[r2SCAN+rVV10] a-Zr19.8Y16.2O64 (remark: a learned potential made the glass): Cahill-Pohl minimum thermal conductivity at 300 K = 1.0 W/(m K), Cahill-Pohl minimum thermal conductivity at high temperature = 1.2 W/(m K), longitudinal speed of sound = 5.81 km/s, transverse speed of sound = 3.10 km/s
[r2SCAN+rVV10] amorphous silicon-tellurium (17 at.% Si and 83 at.% Te) (remark: a learned potential made the glass; its conductivities tend to be high): Cahill-Pohl minimum thermal conductivity at 300 K = 0.22 W/(m K), Cahill-Pohl minimum thermal conductivity at high temperature = 0.22 W/(m K), longitudinal speed of sound = 2.11 km/s, transverse speed of sound = 1.13 km/s